Simulation summary

## tetragonal NbTa3 [P4/mmm, tetragonal]
r2SCAN results
remark: metallic, and in good metals electrons carry most of the heat
B/G: 3.39
v_l: 4.32 km/s
transverse sound velocity: 1.99 km/s
v_m: 2.24 km/s
Debye temperature: 254 K
κ_L,min: 0.67 W/m·K
observed: Nb0.25Ta0.75 (alloy, Im-3m): Debye temperature 260 K